First-principles data

HSE06 hybrid DFT gives GaCrF6 (Imma) a phonon mean free path at which the normalized cumulative κL reaches 0.5 (BTE with HSE06, T = 300 K) of 53.2 nm and a 4ph share of the total scattering rate of heat-carrying phonons at room temperature (HSE06 phonon BTE) of 7.1 %. HSE06 hybrid DFT predicts that BaGe4O9 (P321, trigonal) has a phonon mean free path at which the normalized cumulative κL reaches 0.5 (BTE with HSE06, T = 300 K) of 14.8 nm and a 4ph share of the total scattering rate of heat-carrying phonons at room temperature (HSE06 phonon BTE) of 10.1 %.